Computed values

1. Nd<sub>6</sub>TbTe<sub>8</sub> [Fm-3m, no. 225]: r2SCAN, harmonic upper-to-lower edge frequency ratio of the lowest phonon band gap (r2SCAN, 1 if no gap) 1.14, zero-point energy (ZPE) calculated with r2SCAN 18.1 meV atom⁻¹, vibrational contribution to the entropy at 298 K using the r²SCAN functional 698 J/(mol K)
2. Si2TeS3 [C2]: r²SCAN mean linear thermal expansivity at 300 K 9.277 10⁻⁶/K, overall Grueneisen parameter (T = 300 K) 0.510, heat capacity at constant pressure (300 K) 127.08 J/(mol K), entropy (298.15 K) 163.32 J/(mol K)